First-principles data

compound & space group & functional & result \\
\hline
Al1 Te1 Y2 & #63 & r2SCAN+rVV10 & V/N 27.0 Å³ per atom \\
LaRuPdSi2 & I-4m2 & DFT-r2SCAN & unscreened plasma frequency 3.87 eV; rms electron group velocity at E$_F$ 4.47 ×10⁵ m/s; ρλ 16.4 ×10⁻¹⁶ Ω m²; ω$_p$,min 3.33 eV; ω$_p$,max 4.76 eV; resistivity–mean free path product along the best axis 11.7 ×10⁻¹⁶ Ω m² \\
orthorhombic PdSe$_2$ & #61 & r2SCAN+rVV10 & centroid of the Pd-projected phonon DOS 141 cm⁻¹; centroid of the Se-projected phonon DOS 167 cm⁻¹ \\
La2 O6 Rh1 Sr1 & #14 & r2SCAN shifted to the HSE06 gap & refractive index n (λ → ∞) 2.28; ε$_∞$ 5.20; RI at 589 nm 2.36; Δn (long-wavelength limit) 0.090; birefringence Δn at 589 nm 0.542; optical absorption edge at 1 μm⁻¹ (direct transitions only) 1.88 eV \\